DFT results

* C30H18N4 [P-1]: r²SCAN+rVV10 energy separation between the two highest valence bands 0.57 eV
* monoclinic silicon pyrophosphate: r²SCAN energy separation between the two highest valence bands 0.00 eV
* AsBi$_{2}$NSr$_{6}$ [#14]: r²SCAN+rVV10 energy separation between the two highest valence bands 0.00 eV
* Tl3Co(NO2)6 [Fm-3]: r²SCAN+U energy separation between the two highest valence bands 0.90 eV
* Ga$_{2}$O$_{7}$Si$_{2}$ [#14]: r²SCAN energy separation between the two highest valence bands 0.00 eV
* orthorhombic distrontium silicide: r²SCAN energy separation between the two highest valence bands 0.00 eV
* MoO$_{6}$PbSe [#2]: r²SCAN energy separation between the two highest valence bands 0.06 eV
* AcNa$_{3}$Pm$_{2}$Se$_{6}$ [#12]: r²SCAN+rVV10 energy separation between the two highest valence bands 0.00 eV
* Cu$_{4}$K$_{2}$S$_{9}$Y$_{4}$ [#12]: r²SCAN energy separation between the two highest valence bands 0.00 eV
* C$_{12}$H$_{14}$Cl$_{2}$N$_{6}$O$_{4}$ [#2]: r²SCAN+rVV10 energy separation between the two highest valence bands 0.00 eV
* ordered ZnGe$_{0.5}$Si$_{0.5}$N$_{2}$ [#4]: r²SCAN energy separation between the two highest valence bands 0.00 eV
* potassium gallium hydride (KGaH$_{4}$) [#137]: r²SCAN energy separation between the two highest valence bands 0.00 eV
* Ag$_{4}$K$_{2}$S$_{3}$ [#12]: r²SCAN energy separation between the two highest valence bands 0.20 eV
* B$_{2}$GeLa$_{2}$O$_{8}$ [#60]: r²SCAN energy separation between the two highest valence bands 0.00 eV
* CsNaCdS2 [I-4m2]: r²SCAN+rVV10 energy separation between the two highest valence bands 0.09 eV
* boron tribromide (BBr$_{3}$) [#176]: r²SCAN+rVV10 energy separation between the two highest valence bands 0.00 eV
* K$_{4}$P$_{2}$PdS$_{8}$ [#2]: r²SCAN+rVV10 energy separation between the two highest valence bands 0.03 eV
* Br$_{2}$Cl$_{4}$PtTl$_{2}$ [#139]: r²SCAN+rVV10 energy separation between the two highest valence bands 0.00 eV
* As$_{4}$K$_{2}$Mg$_{3}$Si [#21]: r²SCAN+rVV10 energy separation between the two highest valence bands 0.23 eV
* C$_{12}$H$_{8}$N$_{4}$S [#15]: r²SCAN+rVV10 energy separation between the two highest valence bands 0.00 eV
* BePRb [#62]: r²SCAN+rVV10 energy separation between the two highest valence bands 0.00 eV
* CaCsFH$_{2}$ [#123]: r²SCAN energy separation between the two highest valence bands 0.00 eV
* AlAuS$_{2}$ [#166]: r²SCAN energy separation between the two highest valence bands 0.06 eV
* BaBr$_{8}$Ca$_{2}$Cd [#10]: r²SCAN+rVV10 energy separation between the two highest valence bands 0.06 eV
* C$_{38}$H$_{32}$O$_{4}$Si$_{4}$ [#2]: r²SCAN+rVV10 energy separation between the two highest valence bands 0.24 eV
* Ge$_{3}$K$_{2}$Te$_{5}$ [#12]: r²SCAN+rVV10 energy separation between the two highest valence bands 0.24 eV
* Ti$_{2}$O(AsO$_{4}$)$_{2}$·H$_{2}$O [#5]: r²SCAN energy separation between the two highest valence bands 0.03 eV
* BH$_{3}$Li [#12]: r²SCAN energy separation between the two highest valence bands 0.85 eV
* Ba2Si3O8 [P21]: r²SCAN energy separation between the two highest valence bands 0.00 eV
* C10H8N4O2 [P21/c]: r²SCAN+rVV10 energy separation between the two highest valence bands 0.00 eV
* elpasolite Cl$_{6}$Cs$_{2}$KTb: r²SCAN+rVV10 energy separation between the two highest valence bands 0.00 eV
* C$_{10}$H$_{18}$O$_{4}$ [#2]: r²SCAN+rVV10 energy separation between the two highest valence bands 0.73 eV